Formula; Symmetry; System; Method; Result
triclinic V5W2Cr2; P-1; -; DFT-r2SCAN; "d ln M/d ln V 6.20; K 168 GPa"
monoclinic MgZr2Nb; C2/m; -; DFT-r2SCAN; "Zr-4d N(EF) per eV per Zr atom 1.00; Nb-4d N(EF) per eV per Nb atom 0.71"
tetragonal strontium thiogallate (SrGa2S4); I422; evaluated at temperature T = 600 K; DFT-r2SCAN; "median mean free path (MFP) of heat-conducting phonons 10 nm; median speed of heat-carrying phonons 2.7 km s⁻¹; median heat-carrier lifetime 3.2 ps"
orthorhombic La3SbO7; Cmcm; -; DFT-r2SCAN; CBM effective mass 0.65 mₑ